First-principles data

* Li4TaN3 in Ibca, at 600 K: r²SCAN median free path (heat carriers) 20 nm, median speed (heat carriers) 3.3 km/s, median lifetime (heat carriers) 5.7 ps
* CoSiV in F-43m, T = 600 K: r²SCAN cubic forces at classical thermal displacements percent of harmonic 16, four phonon percent of heat carrying phonons scattering 9, tunnelling percent of conductivity 0.00
* Cs4S5Sb2 in Cm: r2SCAN+rVV10 mean electron effective mass 1.90 m_e
* Cu3SbF12 in Im-3m: r²SCAN formation energy -1.96 eV/atom
* Mo8W in I4/mmm, +2.4% (100) biaxial strain: r²SCAN volume 16.2 Å³/atom
* Nb2O9Sr4 in P63/m, Cl at the O position, Wyck. 12i, x/a = 0.08, y/b = 0.35, z/c = 0.6: HSE transition level above valence band (+1/0) 3.85 eV, transition level below conduction band (+1/0) 1.56 eV, transition level above valence band (0/-1) 4.32 eV, transition level below conduction band (0/-1) 1.10 eV
* K3N3Os in Cmcm: r²SCAN electron density of states mass 7.5 m_e, effective density of conduction states at 300 K 5.1e+20 per cm³, distance to the next conduction band 0.00 eV, hole mass 4.6 m_e, hole density of states mass 4.0 m_e, effective density of valence states at 300 K 2e+20 per cm³
* C6H15NO8 in P21: r2SCAN+rVV10 and r2SCAN electron Frohlich coupling 9.50, hole Frohlich coupling 12.2, mean longitudinal polar phonon 66 meV
* tetragonal perovskite BaO3Ti, neutral vacant O site (next to 1 Ti), 30-atom cell, μi = μi(pure element): LDA (remark: doubtful: it includes the strain energy of another functional's geometry) formation energy 5.79 eV
* BiO4Ta in Pnc2, valence-band holes: HSE06 + spin-orbit coupling Seebeck coefficient at 300 K (doping 1e+18 per cm³) 658 μV/K, Seebeck coefficient at 300 K (doping 1e+19 per cm³) 460 μV/K, Seebeck coefficient at 300 K (doping 1e+20 per cm³) 274 μV/K, Seebeck coefficient at 300 K (doping 1e+21 per cm³) 132 μV/K
* Mn5Sb in Cmmm: r²SCAN states at the Fermi level 0.65 per eV per atom
* 4H-SiC in P63mc, Li on C's site, site 2a at 0 0 0.19: DD-RSH-CAM (remark: further charges may be stable) zero phonon line (electron capture at charge +2) 1.73 eV, relaxation energy (electron capture at charge +2) 0.55 eV, mean phonon energy (electron capture at charge +2) 53 meV, lower bound on the Huang Rhys factor (electron capture at charge +2) 10.5, classical barrier to nonradiative capture (electron capture at charge +2) 0.63 eV, emission peak if radiative (electron capture at charge +2) 1.18 eV